DFT results

Calculations on Ba$_2$MgSeO$_6$ [No. 225] with r²SCAN+D4 yield a cell volume V of 501.8 Å³ and a number of atoms in the cell of 40. With hybrid DFT (HSE06), we obtain for KRa$_2$Nb$_3$O$_{10}$ [No. 63] a cell volume V (Z = 4) of 1002 Å³. With DFT-PBE, we obtain for Fe$_7$Ni [No. 65] a cell volume V of 182.2 Å³ and a number of formula units Z of 2. Calculations on antiperovskite La$_3$InO with MACE-MPA-0 (machine-learned potential) yield a cell volume V of 129.9 Å³, a number of atoms in the cell of 5 and a volume per atom of 25.97 Å³.